AlGaRuLi [F-43m, #216] by GGA-PBE => total magnetic moment per formula unit 0.00 μB
PtZn2 [Cmmm] by r2SCAN+rVV10 => magnetic moment 0.00 μB/formula unit
MoInS2 [P-6m2, #187] by vdW-DF3-opt2 => magnetic moment 0.00 μB per formula unit
FeAgS2 [I-4, #82] by r²SCAN => total spin moment per formula unit 0.00 μB
CoFeFrAs2 [P4/nmm, #129] by r²SCAN => total magnetic moment 0.00 μB/formula unit
Gd2CuO4 [I4/mmm] by optB86b-vdW+U+SOC (remark: other calculations of this phase find no net moment) => total spin moment 13.90 μB per formula unit
AgSbP2Se6 [R-3, #148] by r²SCAN => total magnetic moment per formula unit 0.00 μB
Ni2HfGa [Fm-3m] by AM05 => M_tot per f.u. 0.00 μ_B